Calculations on RhGeS3 [C2/m] with r2SCAN+rVV10 yield an energy above the hull (EAH) of 100 meV atom⁻¹, a crystal binding energy relative to isolated atoms of 4.26 eV atom⁻¹ and a density of 4.51 g/cc.
Calculations on CaP4O11 [P21/c] with r2SCAN yield an energy above the hull (EAH) of 0.0 meV atom⁻¹, a crystal binding energy relative to isolated atoms of 5.41 eV atom⁻¹ and a density of 2.32 g/cc.
With r2SCAN, we obtain for TiSnF6 [Fm-3m] an energy above the hull (EAH) of 49 meV atom⁻¹, a crystal binding energy relative to isolated atoms of 4.81 eV atom⁻¹, a density of 3.01 g/cc and an E_form (SOC) of -3.155 eV atom⁻¹.
With r2SCAN+rVV10, we obtain for PdPuCl6 [C2/m] an energy above the hull (EAH) of 55 meV atom⁻¹, a crystal binding energy relative to isolated atoms of 3.56 eV atom⁻¹, a density of 4.39 g/cc and an E_form (SOC) of -1.566 eV atom⁻¹.
With r2SCAN, we obtain for Ag3NbI2F6 [C2/m] an energy above the hull (EAH) of 3 meV atom⁻¹, a crystal binding energy relative to isolated atoms of 3.91 eV atom⁻¹, a density of 5.14 g/cc and an E_form (SOC) of -2.002 eV atom⁻¹.
Calculations on Cr(PO4)F [P-1] with r2SCAN+U yield an energy above the hull (EAH) of 45 meV atom⁻¹ and a density of 3.41 g/cc.
Calculations on tetragonal CaTiO3 [I4/mcm] with r2SCAN yield an energy above the hull (EAH) of 18 meV atom⁻¹, a crystal binding energy relative to isolated atoms of 6.49 eV atom⁻¹ and a density of 4.04 g/cc. Experimentally, CaTiO3 (Pnma) has a density of 4 g/cm³.
Calculations on Ag2NiCr2S6 [C2/m] with r2SCAN yield an energy above the hull (EAH) of 65 meV atom⁻¹, a crystal binding energy relative to isolated atoms of 3.78 eV atom⁻¹ and a density of 4.41 g/cc.
Calculations on CsScVF6 [Imma] with r2SCAN+U yield an energy above the hull (EAH) of 0.0 meV atom⁻¹ and a density of 3.68 g/cc.
Calculations on Li3ReH8 [I-42m] with r2SCAN yield an energy above the hull (EAH) of 19 meV atom⁻¹, a crystal binding energy relative to isolated atoms of 2.90 eV atom⁻¹, a density of 3.90 g/cc and an E_form (SOC) of -0.308 eV atom⁻¹.
Calculations on LiMnHP2O7 [P-1] with r2SCAN+U yield an energy above the hull (EAH) of 26 meV atom⁻¹ and a density of 3.07 g/cc.
With r2SCAN, we obtain for pyrite-type OsS2 an energy above the hull (EAH) of 0.0 meV atom⁻¹, a crystal binding energy relative to isolated atoms of 5.17 eV atom⁻¹, a density of 9.42 g/cc and an E_form (SOC) of -0.481 eV atom⁻¹. When it is measured, the cohesive energy is 5.11 eV per atom (heats of formation), the density is 9.47 g/cm³ (cubic) and the formation enthalpy is -146.4 kJ/mol (298 K).